## Cu₂GeO₃ [Cc]
r²SCAN results
electron Frohlich coupling: 1.30
electron polaron binding: 51 meV
electron polaron mass: 0.89 m_e
hole Frohlich coupling: 3.69
hole polaron binding: 148 meV
mean longitudinal polar phonon: 39 meV

## Ba₂CaSbBr₂Cl [P4/mmm]
HSE06 results
mean electron mass: 0.44 electron masses

## perovskite sodium magnesium hydride
r²SCAN results
energy to give off H2: 0.92 eV per molecule
mass that the first step gives off as H2: 4.01 %

## ScZrV2O6 [P1]
r²SCAN+U results
mean Bader charge (Sc): 2.09 e
mean Bader charge (Zr): 2.62 e
mean Bader charge (V): 1.76 e
mean Bader charge (O): -1.37 e

## Rb₃Sc₂NpS₆ [C2/m]
r²SCAN+rVV10 results
hole mass (along a): 5.1 m_e

## CsBaYWO₆ [F-43m]
r²SCAN results
bulk modulus: 142 GPa

## SrCaBi₄ [Pm]
r²SCAN+rVV10 results
nearest neighbours (Bi–Bi): 3.14 Å
nearest neighbours (Ca–Bi): 3.36 Å
nearest neighbours (Sr–Bi): 3.41 Å

## CdSe2O5 [C2/c]
HSE06 results
calculated band gap: 4.6 eV

## La₂TiVO₆(10-1) surface [P2₁/c], outermost layer O, subsurface O and O, from the bulk band edges
r²SCAN+U results
surface ionization energy: 3.2 eV

## BiInAl2S6 [C2/c], holes
HSE06 + spin-orbit coupling results
highest power factor over relaxation time (300 K): 4.5 ×10¹⁰ W/(m K² s)
highest power factor over relaxation time (600 K): 11 ×10¹⁰ W/(m K² s)
highest power factor over relaxation time (900 K): 15 ×10¹⁰ W/(m K² s)

## CuInSn₂O₆ [R3]
PBEsol results
volume: 12 Å³ per atom

## Co2Cr3O12 [Pbcn]
r²SCAN+U shifted to the HSE06 gap results
calculated onset above band gap: 0.22 eV
onset of direct absorption at 10 per μm: 2.66 eV
direct absorption at 589 nm: 0.00 per μm
efficiency of an ideal solar cell 0.5 μm thick by direct absorption: 13.0 %

## BaYNO [P4/mmm]
MACE-MPA-0 (machine-learned potential) results
remark: without LO-TO splitting
top optical phonon: 342 cm⁻¹

## tungsten oxytetrachloride [I4]
r²SCAN+rVV10 results
distance to the next valence band: 0.12 eV

## vanadyl phosphate [P4/n]
r²SCAN+rVV10 and r²SCAN results
strongest Raman line: 927 cm-1
strongest Raman line percent of area: 31
strongest Raman line efficiency: 730 ×10⁻⁹ per cm per sr
total Raman efficiency: 2300 ×10⁻⁹ per cm per sr
mean electronic permittivity: 4.21

## Ba3Hf2S7 [I4/mmm], (001) surface, ending in S over Ba, from the bulk band edges
r²SCAN+rVV10 results
surface ionization energy: 4.4 eV

## BaCuSn₃ [I4mm], -0.5% biaxial strain in the (100) plane
HSE06 results
calculated band gap: 0.0 eV

## InVSe₂ [P-6m2]
PBEsol results
lowest optical phonon at the zone centre (negative if imaginary): 18.55 cm⁻¹

## Na₈(O₂)(OH)₆ [P-1]
r²SCAN+rVV10 results
net moment: 0.0 μB per atom

## K₃NiO₂ [P4₂/mnm]
HSE06 results
electronic permittivity: 3.02
refractive index: 1.74
birefringence: 0.043
reflectance below the gap: 0.073
electronic polarisability: 12.1 Å³ per formula unit

## BaYF₅ [C2/c], electron carriers
HSE06 + spin-orbit coupling results
Seebeck coefficient at 600 K (doping 1e+18 per cm³): -685 μV/K
Seebeck coefficient at 600 K (doping 1e+19 per cm³): -488 μV/K
Seebeck coefficient at 600 K (doping 1e+20 per cm³): -303 μV/K
Seebeck coefficient at 600 K (doping 1e+21 per cm³): -150 μV/K

## AgMn₂GaSe₄ [I-42m]
PBEsol results
remark: not the ground state
energy of formation: -0.3 eV per atom

## MoFe₂Rh [I4/mmm]
PBEsol results
lowest optical phonon at the zone centre (negative if imaginary): 140.9 cm⁻¹

## Fr₂WOCl₅ [I4mm]
PBEsol results
shear modulus (Hill average): 5.67 GPa
Young's modulus (Hill average): 14.56 GPa
elastic constant C11: 17.39 GPa
elastic constant C12: 6.40 GPa
elastic constant C13: 8.70 GPa
elastic constant C33: 19.26 GPa

## B3 aluminum phosphide
r²SCAN0 results
calculated smallest direct gap: 5.225 eV
measured: smallest direct gap 3.6 eV (298 K, at zone centre)

## CaB₂C₆ [Fmm2]
r²SCAN results
elastic constant (C11): 643 GPa
elastic constant (C12): 1.4 GPa
elastic constant (C13): 101 GPa
elastic constant (C22): 131 GPa
elastic constant (C23): 1.7 GPa
elastic constant (C33): 638 GPa

## YFe4In [F-43m]
r²SCAN + spin-orbit coupling results
orbital moments (spins along a, Y): -0.005 μB
orbital moments (spins along a, Fe): 0.043 μB

## CdZnSe2 [P3m1], interstitial Cd
r²SCAN+rVV10 with HSE06 band edges results
remark: further charges may be stable
zero phonon line (hole capture at charge 0): 1.55 eV
relaxation energy (hole capture at charge 0): 0.35 eV
emission peak if radiative (hole capture at charge 0): 1.20 eV
emission width at 300 K (hole capture at charge 0): 0.32 eV

## Ti2Sb [I4/mmm]
r²SCAN results
calculated band gap with spin-orbit coupling: 0.00 eV

## Ag₄CdFe₂SnO₈ [P2/c]
r²SCAN results
energy of formation: -1.1 eV per atom

## K2BaIrO4 [I-4m2], -1% biaxial strain in the (001) plane
r²SCAN results
net moment: 0.0 μB per atom

## AlTa2O6 [P21/c]
HSE06, on the structure from r²SCANh, of the electrons alone, at long wavelengths results
refractive index in HSE06: 2.233
birefringence in HSE06: 0.305